Calculated properties

r2SCAN+rVV10 predicts that amorphous Zn42Sn37In21 oxide (remark: a learned potential made the glass) has a density ρ of 6.36 g/cm³.

r2SCAN meta-GGA gives cesium stannate in Cmcm, #63 a density ρ of 5.60 g/cm³, an energy above the lowest-energy combination of other phases of -51 meV atom⁻¹ and a cohesion energy of 3.94 eV atom⁻¹.